Computed values

Re3Fe2 (P4132, no. 213) was studied in DFT (r2SCAN), where its shear modulus equals 67.5 GPa, its Young's modulus equals 188 GPa, its Poisson ratio equals 0.39, its density equals 16.8 g/cm³, its hydrostatic bulk modulus equals 288 GPa and its universal anisotropy index equals 0.01.
LaRh2P2 (P4/nmm, no. 129) was studied in DFT (r2SCAN), where its mean phonon frequency (La) equals 121 cm-1, its mean phonon frequency (Rh) equals 150 cm-1 and its mean phonon frequency (P) equals 279 cm-1.
Within r2SCAN+rVV10 with HSE06 band edges, Ir(001) on LaAlO3(10−14) (rhombohedral perovskite structure) is found to have an electron barrier of 2.27 eV.
Within DFT (r2SCAN), ScMgNi (I4mm, no. 107) is found to have a nearest neighbours (Sc–Ni) of 2.63 Å and a nearest neighbours (Mg–Ni) of 2.72 Å.
Within HSE06 + SOC, electrons in Rh2TeO6 (P42/mnm) is found to have a Seebeck coefficient at 600 K (doping 1e+18 per cm³) of -670 μV/K, a Seebeck coefficient at 600 K (doping 1e+19 per cm³) of -472 μV/K, a Seebeck coefficient at 600 K (doping 1e+20 per cm³) of -276 μV/K and a Seebeck coefficient at 600 K (doping 1e+21 per cm³) of -99 μV/K.
Mg2WPt9 (P4/mmm) was studied in DFT (r2SCAN), where its net magnetic moment equals 0.00 μB per atom.
the Au (111)–SrHfO3 (001) interface was studied in r2SCAN+rVV10 with HSE06 band edges, where its electron barrier equals 2.82 eV.
Within r2SCAN+rVV10 shifted to the HSE06 gap, Cs4Au2BiP (Amm2) is found to have a calculated onset above band gap of 0.21 eV, an onset of direct absorption at 10 per μm of 2.00 eV, a direct absorption at 589 nm of 14 per μm and an efficiency of an ideal solar cell 0.5 μm thick by direct absorption of 23.8 %.